DFT results

LiBiTe2 (R-3m), start: r²SCAN by G0W0@r2SCAN -> least direct gap by G0W0 from r2SCAN 1.57 eV, excess of the least direct gap over the band gap by G0W0 from r2SCAN 0.00 eV
K2MnPdCl6 (P4/m) by r2SCAN+U -> formation energy -1.59 eV per atom
SnSiO3 (R-3), (0001) surface plane by DD-RSH-CAM, with the vacuum from r2SCAN+rVV10 -> surface ionisation energy by DD-RSH-CAM 5.11 eV, surface electron affinity by DD-RSH-CAM 2.12 eV
PbCl4 (P41212) by DFT-PBE -> net magnetic moment 0.00 μB per atom
Hf2Rh3Si2 (Pbam) by DFT-PBE -> formation energy -1.02 eV per atom
marcasite RuP2 by DFT-HSE06 -> theoretical smallest direct gap 1.791 eV
tetragonal AgTaO3 by a calculation of effective masses (r2SCAN on HSE06's structure, without spin-orbit coupling) -> mean hole mass in r2SCAN 1.43 mₑ, density-of-states mass of the electrons 1.35 mₑ, electron mass in the lightest direction 0.31 mₑ, electron mass in the heaviest direction 0.60 mₑ, electrons' distance to the next band at their edge 0.00 eV, density-of-states mass of the holes 2.10 mₑ
Ti2OTe2 (I4/mmm), double counting: fixed, kelvin: 600 by PBEsol+DMFT at 600 K with a fixed double counting, paramagnetic -> paramagnet's gap by DMFT 0.0 eV, mass enhancement by DMFT 1.5, electronic heat capacity coefficient γ by DMFT, per formula unit 12.3 mJ/(mol K²), paramagnet's largest lasting local moment along one axis by DMFT 0.3 μB, largest instantaneous local moment along one axis by DMFT 1.52 μB